Computed values

perovskite caesium calcium hydride [Pm-3m]; the Bethe-Salpeter equation (on r²SCAN's bands); BSE-calculated electron–hole binding energy of the lowest-lying spin-singlet exciton: 0.605 eV; energy offset ΔE of the lowest optically bright exciton from the lowest singlet state: 37 meV; splitting between the lowest singlet and the first non-dark singlet: 37 meV; first bright exciton's total oscillator strength: 7.33 per nm³; oscillator strength of the first bright exciton along its strongest polarization direction: 7.3 per nm³; exciton singlet–triplet splitting: 334.8 meV
SrH2 (strontium dihydride) [Fm-3m]; the Bethe-Salpeter equation (on r²SCAN's bands); BSE-calculated electron–hole binding energy of the lowest-lying spin-singlet exciton: 0.602 eV; energy offset ΔE of the lowest optically bright exciton from the lowest singlet state: 0.000 meV; first bright exciton's total oscillator strength: 6.11 per nm³; oscillator strength of the first bright exciton along its strongest polarization direction: 6.1 per nm³; exciton singlet–triplet splitting: 172.3 meV
scheelite strontium tungsten oxide [I4_1/a]; the Bethe-Salpeter equation (on r²SCAN's bands); BSE-calculated electron–hole binding energy of the lowest-lying spin-singlet exciton: 2.009 eV; energy offset ΔE of the lowest optically bright exciton from the lowest singlet state: 400 meV; splitting between the lowest singlet and the first non-dark singlet: 212 meV; first bright exciton's total oscillator strength: 0.44 per nm³; oscillator strength of the first bright exciton along its strongest polarization direction: 1.3 per nm³; exciton singlet–triplet splitting: 260.9 meV
CsSbO2 [C2/c]; the Bethe-Salpeter equation (on r²SCAN's bands); BSE-calculated electron–hole binding energy of the lowest-lying spin-singlet exciton: 0.914 eV; energy offset ΔE of the lowest optically bright exciton from the lowest singlet state: 465 meV; first bright exciton's total oscillator strength: 0.21 per nm³; oscillator strength of the first bright exciton along its strongest polarization direction: 0.6 per nm³; exciton singlet–triplet splitting: 485.9 meV
Na3ScBr6 [C2]; the Bethe-Salpeter equation (on r²SCAN's bands); BSE-calculated electron–hole binding energy of the lowest-lying spin-singlet exciton: 1.667 eV; energy offset ΔE of the lowest optically bright exciton from the lowest singlet state: 186 meV; first bright exciton's total oscillator strength: 0.15 per nm³; oscillator strength of the first bright exciton along its strongest polarization direction: 0.4 per nm³; exciton singlet–triplet splitting: 152.1 meV
SnTa2O6 [C2/c]; the Bethe-Salpeter equation (on r²SCAN's bands); BSE-calculated electron–hole binding energy of the lowest-lying spin-singlet exciton: 0.301 eV; splitting between the lowest singlet and the first non-dark singlet: 145 meV; exciton singlet–triplet splitting: 12.8 meV
YSeCl [Pnma]; the Bethe-Salpeter equation (on r²SCAN's bands); BSE-calculated electron–hole binding energy of the lowest-lying spin-singlet exciton: 0.380 eV; exciton singlet–triplet splitting: 110.4 meV
Hg2SO4 (dimercury sulfate) [C2]; the Bethe-Salpeter equation (on r²SCAN's bands); BSE-calculated electron–hole binding energy of the lowest-lying spin-singlet exciton: 0.407 eV; energy offset ΔE of the lowest optically bright exciton from the lowest singlet state: 0.000 meV
GaAl11O17 [P6_3/mmc], gap: G0W0; the Bethe-Salpeter equation (on r²SCAN's bands); BSE-calculated electron–hole binding energy of the lowest-lying spin-singlet exciton: 1.296 eV; splitting between the lowest singlet and the first non-dark singlet: 0.000 meV; exciton singlet–triplet splitting: 1579.7 meV
Rb2PtC2 [P-3m1]; the Bethe-Salpeter equation (on r²SCAN's bands); BSE-calculated electron–hole binding energy of the lowest-lying spin-singlet exciton: 0.305 eV; energy offset ΔE of the lowest optically bright exciton from the lowest singlet state: 38 meV; splitting between the lowest singlet and the first non-dark singlet: 0.000 meV; first bright exciton's total oscillator strength: 5.40 per nm³; oscillator strength of the first bright exciton along its strongest polarization direction: 16.2 per nm³; exciton singlet–triplet splitting: 110.6 meV
MgTe2O5 [P4_2/nbc]; the Bethe-Salpeter equation (on r²SCAN's bands); BSE-calculated electron–hole binding energy of the lowest-lying spin-singlet exciton: 0.557 eV
Li2TiBr6 [P-31m], gap: G0W0; the Bethe-Salpeter equation (on r²SCAN's bands); BSE-calculated electron–hole binding energy of the lowest-lying spin-singlet exciton: 0.659 eV; offset of the lowest optically bright exciton above S1: 143 meV; first bright exciton's total oscillator strength: 0.49 per nm³; oscillator strength of the first bright exciton along its strongest polarization direction: 1.5 per nm³; exciton singlet–triplet splitting: 106.2 meV